First-principles data

Bi2InNi3Zr2Y (space group Imm2) by r²SCAN+rVV10 → total magnetic moment per atom 0.00 Bohr magnetons per atom
Cu3K2S2F (space group R-3m) by r²SCAN+rVV10 → total magnetic moment per atom 0.00 Bohr magnetons per atom
Bi3In4Sb (space group P4mm) by r²SCAN+rVV10 → total magnetic moment per atom 0.00 Bohr magnetons per atom
NiIrO4 (space group I41md) by r²SCAN+U → total magnetic moment per atom 0.17 Bohr magnetons per atom
C26H26Cl4P2W (space group P-1) by r²SCAN+rVV10 → total magnetic moment per atom 0.03 Bohr magnetons per atom
FeAsTe (space group P2_1/c) by r²SCAN → total magnetic moment per atom 0.00 Bohr magnetons per atom
VNi14As (space group P4/mmm) by r²SCAN → total magnetic moment per atom 0.37 Bohr magnetons per atom
IrFe3 (space group Fm-3m) by r²SCAN → total magnetic moment per atom 2.40 Bohr magnetons per atom
Pt3Ni4Mo (space group I4/mmm) by r²SCAN → total magnetic moment per atom 0.00 Bohr magnetons per atom
Zn3Fe (space group R-3m) by r²SCAN → total magnetic moment per atom 0.12 Bohr magnetons per atom
FeCu2F6 (space group P2_1) by r²SCAN+U → total magnetic moment per atom 0.00 Bohr magnetons per atom
BaCuSi2O6 (space group I4/mmm) by r²SCAN → total magnetic moment per atom 0.00 Bohr magnetons per atom